Calculated properties

[r2SCAN+U] Co2PbCs3F9 in No. 164: splitting between the top valence band and the next same-spin band = 0.00 eV
[r2SCAN+D4] Ca3BPO3 in No. 194: V/N = 16 Å^3/atom
[HSE06 hybrid DFT] ZnP2N4 in No. 148, (11-20) slab, top layer ZnP2, then 6 N, from the bulk band edges: surface electron affinity = 1.2 eV
[r2SCAN meta-GGA] Ga4Zn3Ag in No. 12: unscreened free-carrier plasma energy ħω_p = 8.23 eV, minimum unscreened plasma energy over polarizations = 5.96 eV, lowest-energy plasmon = 12.52 eV, localized surface plasmon resonance quality factor −ε1/ε2 at 633 nm = 1.1, solar absorptance of an opaque sample = 15 %, visible transmittance T_vis at a film thickness of 10 nm = 9 %
[r2SCAN meta-GGA] Au2Pd5V in No. 139: smallest palladium–palladium separation d_min = 2.70 Å, NN V–Pd separation = 2.70 Å, smallest gold–gold separation d_min = 2.81 Å
[r2SCAN+U+rVV10 and HSE06] CrI3 in R-3: static k value = 7
[mBJ] rock salt PbS: theoretical Eg = 1.2 eV; vs expt.: band gap 0.41 eV (cubic, 298 K)
[r2SCAN+rVV10] Au2BeO4 in No. 88: ΔEf = -0.9 eV/atom
[HSE06 hybrid DFT] BeCd3S4 in No. 121, point defect N_S: (+2/+1) defect level above the top of the valence band = 0.22 eV, (+2/+1) defect level below the bottom of the conduction band = 2.48 eV, (+1/-1) defect level above the top of the valence band = 1.01 eV, (+1/-1) defect level below the bottom of the conduction band = 1.70 eV
[HSE06 hybrid DFT] Cu2NiIr in No. 99 (remark: without LO-TO splitting): highest optical phonon frequency at Γ = 258 cm⁻¹
[r2SCAN+rVV10] Cu3NbSe4(100)/SrHfO3(101) stack: shortest nearest-neighbor distance across the interface = 1.84 Å, interfacial dipole shift = -0.539 eV
[r2SCAN+rVV10] C6H2Br2N2O in No. 19, pressurized to 2 GPa (remark: doubtful): hole eff. mass (directional harmonic avg.) = 5.527 m_0
[r2SCAN+U] FeCuTeO6 in No. 102: Vzz(Te) = -2.34 ×10²¹ V/m², tellurium electric field gradient (EFG) asymmetry parameter = 0.53
[r2SCAN meta-GGA] AlGa4La in No. 63: width of the hyperbolic region = 0.00 eV, average interband ε₂ between 800 and 2500 nm = 69
[DD-RSH-CAM with spin-orbit coupling] Ba3Y4O9 in R3: theoretical difference between the lowest direct and fundamental band gaps (E_dir − Eg) in DD-RSH-CAM = 0.00 eV
[r2SCAN+rVV10] gamma-In2S3 in P-3m1: ⟨V_Bader⟩(In) = 15.5 Å^3, ⟨V_Bader⟩(S) = 27.4 Å^3
[r2SCAN meta-GGA] Ru6WSc5 in No. 65 (remark: metallic, and in good metals electrons carry most of the heat): Pugh ratio (K/G) = 2.05, longitudinal elastic wave velocity (vl) = 5.74 km/s, shear-wave speed cs = 3.12 km/s, vm = 3.48 km/s, Debye temperature θD = 411 K, minimum lattice contribution to the thermal conductivity = 1.1 W/m-K
[r2SCAN+U] GaMnCa2O5 in No. 46: ⟨V_Bader⟩(Ca) = 11.6 Å^3, ⟨V_Bader⟩(Mn) = 7.6 Å^3, ⟨V_Bader⟩(Ga) = 9.2 Å^3, ⟨V_Bader⟩(O) = 14.0 Å^3
[HSE06 hybrid DFT] In3AsS6 in No. 2: electron complexity factor (HSE06) = 1.2, HSE06 conduction-band effective mass in the light-mass direction = 0.23 m_0, HSE06 conduction-band effective mass in the heavy-mass direction = 1.08 m_0, smallest HSE06 direct gap between the first and second conduction bands near the band edge = 0.68 eV, assured electron Fermi-surface complexity factor Nv*K* at the HSE06 level = 1.2, assured DOS mass md* for electrons from HSE06 = 0.44 m_0
[HSE06 hybrid DFT] Cs2NaSbF6 in R-3m: theoretical minimum direct energy gap = 5.37 eV, theoretical band gap with SOC = 5.08 eV, theoretical minimum direct band gap with spin-orbit coupling = 5.12 eV
[r2SCAN+SOC] BeZnS2 in No. 122, electrons: S at carrier concentration 1e+18 cm⁻³ and T = 900 K = -569 μV/K, S at carrier concentration 1e+19 cm⁻³ and T = 900 K = -374 μV/K, S at carrier concentration 1e+20 cm⁻³ and T = 900 K = -205 μV/K, S at carrier concentration 1e+21 cm⁻³ and T = 900 K = -92 μV/K
[r2SCAN meta-GGA] Cu3AsSe2S2 in No. 5: mass density = 5.14 g/cm³, energy above the convex hull of competing phases = 24 meV per atom, cohesive energy = 3.42 eV/atom
[r2SCAN meta-GGA] RuY6O12 in No. 148, T = 600 K: phononic part of the thermal conductivity = 1.9 W/m-K, isotopically pure κph = 1.9 W/m-K, lattice thermal conductivity κL for 100 nm grains = 1.7 W/m-K, lattice thermal diffusivity = 0.67 mm²/s, ρc_v = 2.90 MJ/(m³ K), specific-heat-weighted anharmonic phonon linewidth in percent of frequency = 6.3
[r2SCAN+rVV10 with HSE06 band edges] monolayer BiOBr on NbS2 (remark: this method failed a lab check: a barrier's change between two contacts, against spectra): barrier height ΦBn = 1.34 eV, barrier height ΦBp = 1.77 eV